[r2SCAN+rVV10] C14H20CuN4O12Zn in #2: magnetization M = 0.02 μB per atom
[r2SCAN meta-GGA] BaNi5Sb2 in #71: bandwidth of hyperbolic dispersion = 0.00 eV, mean interband ε″ (800–2500 nm) = 38
[r2SCAN meta-GGA] Sc2ZnC in #129: formation enthalpy = -0.47 eV/atom
[r2SCAN meta-GGA] Ag7InF12 in #148: mean atomic volume = 15.1 Å3/atom
[vdW-DF-cx] PtNi3Ge2 in #99: average DOS within approximately ±0.4 eV of the Fermi level = 0.286 states/eV per atom
[r2SCAN meta-GGA] Zn2InSbO6 in #146, (0001) face (remark: may be polar): surface energy = 1.43 J m⁻²
[r2SCAN meta-GGA] Rh2RuO6 in #136 (remark: metallic, and in good metals electrons carry most of the heat): Pugh's ratio B/G = 2.48, longitudinal sound velocity = 7.56 km/s, transverse elastic wave velocity vt = 3.87 km/s, average sound speed v_avg = 4.33 km/s, Debye temperature = 591 K, amorphous limit of the lattice thermal conductivity = 1.8 W m-1 K-1
[r2SCAN meta-GGA] TaWRu4Ag2 in #12: average DOS within approximately ±0.2 eV of the Fermi level = 0.758 states/eV per atom
[r2SCAN meta-GGA] Hf3MnB7 in #63: EFG Vzz (Mn) = 5.12 ×10²¹ V/m², EFG asymmetry parameter η at the Mn site = 0.37, absolute value of the nuclear quadrupole coupling constant of manganese = 40.9 MHz, frequency of the uppermost Mn NQR line = 12.0 MHz
[HSE06 hybrid DFT] Ru2NbAl in Fm-3m: calculated direct gap Eg^dir = 0.34 eV, calculated energy gap including spin-orbit interaction = 0.18 eV, calculated lowest direct bandgap including spin-orbit interaction = 0.34 eV
[r2SCAN meta-GGA] TlInO3 in #148: r²SCAN energy gap without spin-orbit interaction = 0.40 eV
[r2SCAN meta-GGA] Sc5Ni2Ga5 in #12: optical reflectivity R at 450 nm = 51 %, optical reflectivity R at 550 nm = 52 %, optical reflectivity R at 633 nm = 50 %, optical reflectivity R at 650 nm = 50 %
[r2SCAN meta-GGA] LiTlMoO4 in Cm: electron effective mass = 1.70 m₀
[r2SCAN meta-GGA] τ7-Fe2Al3Si3, T = 600 K: phonon frequency at which cumulative κ_lat reaches 50% of the total = 54 cm⁻¹, phonon frequency at which cumulative κ_lat reaches 90% of the total = 206 cm⁻¹
[r2SCAN+rVV10] BaLaCu2Sb2 in #164: plasma frequency ωp = 2.15 eV, root mean square (RMS) electron velocity on the Fermi surface = 3.00 ×10⁵ m/s, product of resistivity and mean free path = 34.8 ×10⁻¹⁶ Ω m², lowest plasma frequency ωp = 0.38 eV, Drude plasma energy (maximum over directions) = 2.62 eV, ρλ product along the best axis = 23.6 ×10⁻¹⁶ Ω m²
[r2SCAN+D4] chalcostibite copper antimony disulphide in #62: energy cost of exfoliation per unit area (ΔE_exf) = 42.8 meV/Å^2
[BEEF-vdW] AgCu7 in P4/mmm: average DOS within approximately ±0.2 eV of the Fermi level = 0.285 states/eV per atom
[r2SCAN meta-GGA] CaGa2Se2S2 in #66: EFG Vzz (Ca) = -1.49 ×10²¹ V/m², EFG asymmetry parameter η at the Ca site = 0.35, absolute value of the nuclear quadrupole coupling constant of calcium = 1.47 MHz, frequency of the uppermost Ca NQR line = 0.311 MHz, EFG Vzz (Ga) = 2.86 ×10²¹ V/m², EFG asymmetry parameter η at the Ga site = 0.96
[vdW-DF2] ZrPdSn in #62, (100) face, film thickness 13.0 Å (remark: doubtful: it includes the strain energy of another functional's geometry): surface energy = 1.24 J m⁻²
[HSE06 hybrid DFT] monoclinic gallia, complex formed by lithium at an interstitial site and oxygen-site carbon (Li_{i}–C_{O}) (remark: C_O–Li_i(+5) may not be converged; the host may rearrange around C_O–Li_i(+5); C_O(+5) may not be converged): pairing energy (Fermi level at the host's own trapped hole's level, energy released on pairing) = -1.88 eV
[r2SCAN+rVV10 with HSE06 band edges] Ag2O3(010)/CuGaS2(110) junction: valence band offset Ev(Ag2O3) − Ev(CuGaS2) = -0.820 eV, conduction band offset Ec(Ag2O3) − Ec(CuGaS2) = -1.30 eV
[rev-vdW-DF2] magnesite (magnesium carbonate) in #167: formation enthalpy = -2.17 eV/atom [expt.: formation enthalpy -266 kcal/mol (298 K)]
[HSE06 + SOC] silver(I) phosphate in #31, free carriers (electrons): peak thermoelectric power factor per relaxation time at room temperature = 2.8 ×10¹⁰ W/(m K² s), peak thermoelectric power factor per relaxation time at 600 K = 7.7 ×10¹⁰ W/(m K² s), peak thermoelectric power factor per relaxation time at 900 K = 14 ×10¹⁰ W/(m K² s)
[r2SCAN meta-GGA] gallium monoarsenide, complex formed by arsenic-site sulfur and arsenic-site carbon (S_{As}–C_{As}): relative energy of the most stable configuration found at 5.67 Å separation (q = 0, closest pair set to zero) = 0.07 eV
[r2SCAN+rVV10 shifted to the HSE06 gap] Ca2I3Cl in C2/m: refractive index at 589 nm nearly normal to the bc plane = 1.89, index of refraction at 589 nm for light polarized 6° from the c-axis = 1.91, real part of the refractive index for E ∥ b at 589 nm = 1.91
[r2SCAN meta-GGA] Rb2KDyF6 in #14: electron effective mass along a direction 7° from the reciprocal axis c* = 0.53 m₀, me* perpendicular to that axis = 0.54 m₀
[r2SCAN meta-GGA] BaPt2CuGa4 in #166: 5d-projected local density of states at the Fermi level per eV per barium atom = 0.60, 5d-projected local density of states at the Fermi level per eV per platinum atom = 0.25, 3d-projected local density of states at the Fermi level per eV per copper atom = 0.13, 4s-projected local density of states at the Fermi level per eV per gallium atom = 0.047, 4p-projected local density of states at the Fermi level per eV per gallium atom = 0.38
[r2SCAN meta-GGA] PdTl2 in #140, (101) face: surface energy = 0.53 J m⁻²
[r2SCAN meta-GGA] Rb2Ga2Si3O10 in C2: average Bader volume per Rb atom = 27.4 Å3, average Bader volume per Ga atom = 8.6 Å3, average Bader volume per Si atom = 2.8 Å3, average Bader volume per O atom = 17.6 Å3
[SevenNet-0 (machine-learned potential)] Sr3Al3Ge2NbO14 in P321: formation enthalpy = -2.73 eV/atom
[r2SCAN meta-GGA] NbIr3 in #221: one-dimensional rms displacement of Nb atoms at 0 K = 0.032 Å, one-dimensional rms displacement of Ir atoms at 0 K = 0.025 Å
[r2SCAN meta-GGA] YPd2Ga2 in I4/mmm: mean atomic volume = 18.6 Å3/atom